Computed values

DFT (r2SCAN) gives scandium niobium oxide (Sc6NbO12) (R-3) (remark: without LO-TO splitting) a top optical phonon of 757 cm-1.

DFT (r2SCAN) predicts that cobalt chromium selenide (Co3CrSe4) (P-43m) has a bulk over shear modulus of 1.51, a longitudinal sound speed of 3.54 km/s, a transverse sound speed of 2.10 km/s, a mean sound speed of 2.32 km/s, a Debye temperature of 251 K and a minimum lattice thermal conductivity of 0.57 W/(m K).

r²SCAN+SOC predicts that the Zr-Ti-Ir compound Zr2Ti3Ir (R-3m) has a density of states within about 0.2 eV of the Fermi level of 1.086 states/eV per atom.

hybrid DFT (HSE06) predicts that potassium copper oxide (KCuO) (I4/mmm) (+3% (001) biaxial strain) has a calculated band gap of 2.7 eV.